First-principles data

Calculations on NbFeRhIr in I-4m2 with r2SCAN + spin-orbit coupling yield a magnetic anisotropy constant of 1.83 MJ/m³ and a magnetic anisotropy energy of 0.66 meV per magnetic atom.
Calculations on TiAl$_3$ in contact with Ge(110) with r2SCAN with HSE06 band edges (remark: this method failed its lab check) yield an electron barrier of 0.47 eV and a hole barrier of 0.18 eV.
With HSE06+D3, we obtain for RaGeAs$_2$ in I-42d a net moment of 0.00 μB/atom.
With r²SCAN, we obtain for Y6AlSe3S2 in C2/m an absorption of a small sphere in water (400 to 700 nm) of 31 μm²/μm³ and an absorption of a small sphere in water (700 to 1350 nm) of 11 μm²/μm³.
Calculations on V$_3$MoRu in C2/m with r²SCAN yield an interband ε2 (0.5 eV) of 66, an interband ε2 (0.75 eV) of 53, an interband ε2 (1 eV) of 47, an interband ε2 (1.25 eV) of 44, an interband ε2 (1.5 eV) of 42 and an interband ε2 (2 eV) of 34.
With PET-MAD-S 1.6 (machine-learned potential), we obtain for HfSnGe$_2$O$_8$ in Imm2 a lowest optical phonon at the zone centre (negative if imaginary) of 75.20 cm⁻¹, a mean lattice thermal conductivity at 300 K of 10.18 W/(m K) and a mean lattice thermal conductivity at 300 K with a single isotope of each element of 10.32 W/(m K).
Calculations on a neutral aluminum antisite on the arsenic site in ordered In$_{0.2}$Al$_{0.8}$As$_{0.2}$Sb$_{0.8}$ in R3m (70-atom cell) with LDA (remark: doubtful: the moment doesn't fit the electron count, so bands are partly filled on this k-mesh) yield a net spin moment of the cell of 0.816 μB and a largest spin moment on one atom of 0.188 μB.
With r²SCAN, we obtain for β-magnesium silver antimonide in P4/nmm an elastic constant (C11) of 101 GPa, an elastic constant (C12) of 25.6 GPa, an elastic constant (C13) of 54.6 GPa, an elastic constant (C33) of 86.4 GPa, an elastic constant (C44) of 24.5 GPa and an elastic constant (C66) of 6.1 GPa.
With M08-HX, we obtain for B6P5As in Cm (+3.38% shear strain between [001] and [010]) a computed band gap of 3.68 eV.
With r²SCAN, we obtain for Ca$_3$Mg$_4$Ga$_4$ in Immm a resistivity rise at 300 K of 0.36 % per K, a resistivity at 77 K of 5.9 μΩ cm, a resistivity of 8nm wire along best of three axes at 300 K of 45 μΩ cm, a current weighted mean free path at 300 K of 5.7 nm, a Drude lifetime at 300 K of 9.6 fs and an electronic thermal conductivity by Wiedemann Franz at 300 K of 22 W/(m K).
Calculations on C$_3$H$_8$ClNO$_2$ in P2$_1$/c with HSE06 yield a computed band gap of 5.95 eV.
Calculations on interstitial Sc in thortveitite (Sc2Si2O7) in C2/m (in the growth that favours it most) with r2SCAN with HSE06 band edges (remark: further charges may be stable) yield a formation energy with Fermi level in mid gap of 1.37 eV.
With HSE06, we obtain for MgNiTi$_2$O$_6$ in R3 a computed least direct gap of 4.58 eV.
With PET-OMAD-S+D3(BJ) (machine-learned potential), we obtain for B4PAsSb2 in R3m (+1% uniaxial strain along [11-20]) a lowest optical phonon at the zone centre (negative if imaginary) of 74.65 cm⁻¹.
With r2SCAN + spin-orbit coupling, we obtain for CsIn$_3$F$_{10}$ in Pmma a valence spin splitting of 0.00 meV, a valence spin splitting coefficient α of 0.00 eV Å, a conduction spin splitting of 0.00 meV and a conduction spin splitting coefficient α of 0.00 eV Å.
Calculations on scheelite-type LiBiF$_4$ with r²SCAN yield a rms displacement at 298 K (Li, c) of 0.142 Å, a rms displacement at 298 K (Li, perpendicular to c) of 0.112 Å, a rms displacement at 298 K (Bi, c) of 0.099 Å, a rms displacement at 298 K (Bi, perpendicular to c) of 0.093 Å, a rms displacement at 298 K (F, c) of 0.135 Å and a rms displacement at 298 K (F, perpendicular to c) of 0.126 Å.